DFT results

With DFT (r2SCAN), we obtain for the (012) surface of Sr2Ni5Zn5 (space group Pmmm) (no spin) a γ_surf of 1.2 J/m^2.
With DFT (r2SCAN), we obtain for tetragonal MnFe2Ir (space group P4/mmm) an absorption cross section per particle volume (C_abs/V) for a small sphere immersed in water, 400 to 700 nm of 8.1 μm²/μm³ and an absorption cross section per particle volume (C_abs/V) for a small sphere immersed in water, 700 to 1350 nm of 2.6 μm²/μm³.
Calculations on tetragonal ordered Mg2.5Cd0.5Zn2Sn (space group I4/mmm) with PET-OMat-S (machine-learned potential) yield a lowest Γ-point phonon frequency excluding acoustic modes (imaginary reported as negative) of 31.67 cm^-1.
Calculations on Y4C7 (space group P21/c) with r²SCAN + SOC (remark: The undoped crystal's own electrons and holes change the coefficient by 10 μV/K or more up to 10¹⁹ per cm³ at 300 K, up to 10²⁰ at 600 K and up to 10²⁰ at 900 K, and the second set's often at heavier doping and lower temperature too. Those values, of which some even have their sign reversed, hang on the gap, and on giving electrons and holes the same relaxation time. r2SCAN usually makes a gap too narrow. HSE06 gives these bands a gap of 0.33 eV) yield a Seebeck coefficient along the most conductive principal axis at room temperature without doping of -134 uV/K, a Seebeck coefficient along the most conductive principal axis at 600 K without doping of -113 uV/K, a Seebeck coefficient along the most conductive principal axis at 900 K without doping of -110 uV/K, a 300 K undoped thermopower along the axis of second-highest σ of 88 uV/K, a 600 K undoped thermopower along the axis of second-highest σ of 73 uV/K and a 900 K undoped thermopower along the axis of second-highest σ of 51 uV/K.
Calculations on Nb replacing Hf (Nb(Hf)) in triclinic ordered Hf0.75Zr0.25O2 (space group P1) (site 1a at 0 0.5 0.44) with r²SCAN with HSE06 band edges yield a reorganisation energy λ for hole capture by a centre of charge 0 of 0.89 eV, an average phonon energy for hole capture in charge state 0 of 74 meV, a lower bound to the Huang-Rhys S factor for hole capture at a centre in charge state 0 of 11.9, a PL peak position for radiative hole capture by the 0 charge state of 2.86 eV and an emission FWHM at room temperature for hole capture in charge state 0 of 0.64 eV.
With r²SCAN+rVV10, we obtain for CdAl2Te3Se (space group P1) an E_above_hull of 11 meV atom⁻¹, an E_coh per atom of 3.36 eV atom⁻¹, a density of 4.87 g cm⁻³ and a heat of formation with spin-orbit effects included of -0.636 eV atom⁻¹.
With DFT (r2SCAN), we obtain for tetragonal SrCa2Ga2 (space group P4/mbm) a N(EF) of 0.60 per eV per atom.
Calculations on electrons in Ba2ZnO3 (space group C2/c) with HSE06 + SOC yield a largest ratio of power factor to scattering time at room temperature with a thermopower of at least 100 μV/K in magnitude of 2.5 ×10¹⁰ W/(m K² s) and a largest ratio of power factor to scattering time at 600 K with a thermopower of at least 100 μV/K in magnitude of 8.7 ×10¹⁰ W/(m K² s).
Calculations on orthorhombic Ta2CoIrGe2 (space group Cmm2) with DFT (PBEsol) yield a volume per atom of 17 Å³ per atom.
With DFT (r2SCAN), we obtain for Sc2ZrS3 (space group P63/mmc) (remark: metallic, and in good metals electrons carry most of the heat) a bulk modulus divided by modulus of rigidity of 1.79, a speed of longitudinal sound waves of 6.85 km/s, a shear wave velocity of 3.87 km/s, a mean sound speed of 4.31 km/s, a θ_Debye of 492 K and a minimal lattice thermal conductivity (k_min) of 1.2 W/m-K.
Calculations on monoclinic ZnTiSb2O6 (space group Pm) with DFT (r2SCAN) yield an E_above_hull of 81 meV atom⁻¹, an E_coh per atom of 4.79 eV atom⁻¹, a density of 5.38 g cm⁻³ and a heat of formation with spin-orbit effects included of -1.949 eV atom⁻¹.
Calculations on vaterite-type ErBO3 (space group C2/c) with DFT (r2SCAN) yield a stiffness coefficient c46 of 1.4 GPa.
With r²SCAN shifted to the HSE06 gap, we obtain for monoclinic MgAl4O7 (space group C2/c) a direct absorption edge (α = 1 μm⁻¹) of 6.31 eV, a theoretical absorption onset relative to the band gap of 0.13 eV, a direct absorption edge (α = 10 μm⁻¹) of 7.56 eV, a linear absorption coefficient (direct transitions, 589 nm) of 0.00 per μm and an ideal solar cell efficiency for a 0.5 μm thick absorber with direct absorption only of 0.0 %.
Calculations on trigonal Ba5O4(OH)2 (space group P-3m1) with r²SCAN+rVV10 shifted to the HSE06 gap yield a direct absorption edge (α = 1 μm⁻¹) of 3.87 eV, a theoretical absorption onset relative to the band gap of 0.21 eV, a direct absorption edge (α = 10 μm⁻¹) of 4.97 eV, a linear absorption coefficient (direct transitions, 589 nm) of 0.00 per μm and an ideal solar cell efficiency for a 0.5 μm thick absorber with direct absorption only of 0.1 %.
With DFT (r2SCAN), we obtain for Al5S8 (space group F-43m) a volume per atom of 19 Å³ per atom.
Calculations on orthorhombic Ti6GaC4 (space group Cmcm) with DFT (r2SCAN) yield a formation energy from the elements of -0.9 eV atom⁻¹.